DFT results

Calculations on orthorhombic CoMg₃O₄ (Cmmm, #65) (calculated at 300 K) with r2SCAN+U yield a frequency below which heat is carried in 100 nm grains (50%) of 213 cm-1 and a frequency below which heat is carried in 100 nm grains (90%) of 401 cm-1.
With r²SCAN, we obtain for monoclinic Ho₂Na₂B₂TeO₁₀ (P2₁/c, #14) (calculated at 600 K) a frequency below which heat is carried in 100 nm grains (50%) of 62 cm-1 and a frequency below which heat is carried in 100 nm grains (90%) of 417 cm-1.
With r²SCAN, we obtain for cubic CeBa₆O₈ (Fm-3m, #225) (calculated at 300 K) a frequency below which heat is carried in 100 nm grains (50%) of 59 cm-1 and a frequency below which heat is carried in 100 nm grains (90%) of 328 cm-1.
Calculations on monoclinic W₂BaO₆ (C2/m, #12) (calculated at 600 K) with r2SCAN+U yield a frequency below which heat is carried in 100 nm grains (50%) of 58 cm-1 and a frequency below which heat is carried in 100 nm grains (90%) of 405 cm-1.